Calculated properties

When La2AlNiO6 (C2/m) is calculated with r2SCAN meta-GGA, the unit cell volume (20 atoms) is 223.6 Å³. When SrYAgSe3 (Cmcm) is calculated with r2SCAN meta-GGA, the volume of the unit cell (24 atoms) is 618.7 Å³. When Hg2SeTe (I-42m) is calculated with r2SCAN meta-GGA, the unit cell volume (32 atoms) is 1040 Å³. When Ni2CoAl3 (P3m1) is calculated with MACE-MPA-0 (machine-learned potential), the cell volume (Z = 1) is 76.72 Å³ and the volume per atom is 12.79 Å³.